intermetallic CeIrIn (space group P-62m) / PBE / heat of formation: -0.7 eV atom⁻¹
double perovskite Ba2MgUO6 / r2SCAN / heat of formation: -3.3 eV atom⁻¹; vs experimental value: formation enthalpy = -3245.9 kJ/mol (298.15 K)